Calculated properties

Mn5Co6Al [Cmmm] / r2SCAN meta-GGA / redness minus yellowness (a* − b*): 3.2